Simulation summary

| formula | symmetry | method | result |
|---|---|---|---|
| strontium beryllium chromium nitride (Sr₂BeCrN₄) | Cmc2₁, no. 36 | DFT (PBEsol) | unit cell volume 419.2 Å³; number of formula units Z 4; volume per atom 13.10 Å³ |
| C3 N1 Ti4 | R-3m, no. 166 | SevenNet-l3i5 (machine-learned potential) | cell volume (hexagonal axes, 24 atoms) 241.0 Å³ |
| As2 In4 P1 Sb1 | Pmm2, no. 25 | DFT (PBEsol) | unit cell volume (8 atoms) 231.5 Å³ |
| Ta3CoRu2 | Cmmm | r2SCAN meta-GGA | unit cell volume (24 atoms) 367.2 Å³ |
| C₂₈H₃₄N₈O₄Se₂ | P-1, no. 2 | r²SCAN+rVV10 | unit-cell volume (Z = 1) 674.1 Å³ |
| sodium lithium tantalum sulfide (NaLiTa₂S₄) | Pnnm, no. 58 | r2SCAN meta-GGA | unit cell volume (16 atoms) 268.8 Å³ |
| ZrCoAl2 | Cmcm | r2SCAN meta-GGA | volume of the conventional unit cell 249.1 Å³; number of formula units Z 4 |
| Ga3In2P4Sb | Cm | HSE03 | volume of the unit cell (20 atoms) 480.4 Å³ |
| B1 Cr3 Si5 | Cmcm, no. 63 | DFT (PBEsol) | unit cell volume 391.0 Å³; number of atoms in the cell 36; volume per atom 10.86 Å³ |
| ordered ZnSe₀.₂Te₀.₈ | R3m, no. 160 | DFT (PBEsol) | unit cell volume (hexagonal axes, 30 atoms) 803.3 Å³ |
| La-Pd-Cu compound LaPd₄Cu | Cmmm, no. 65 | PET-OMat-S (machine-learned potential) | unit cell volume 217.9 Å³; number of formula units Z 2 |
| NbCo2 | P63/mmc | MACE-MPA-0 (machine-learned potential) | unit cell volume (12 atoms) 154.2 Å³ |
| Nb-Co compound Nb₂Co₇ | C2/m, no. 12 | DFT (PBEsol) | unit cell volume (Z = 2) 208.8 Å³ |
| niobium platinum selenide (Nb₂PtSe₆) | P-3m1, no. 164 | r2SCAN meta-GGA | cell volume (Z = 1) 214.1 Å³ |
| NbV2Mo3 | P4/mmm | r2SCAN meta-GGA | volume of the conventional unit cell (6 atoms) 90.60 Å³; volume per atom 15.10 Å³ |
| strontium copper silicide (Sr₂CuSi) | R3m, no. 160 | DFT (PBEsol) | unit cell volume (hexagonal axes, 12 atoms) 368.0 Å³ |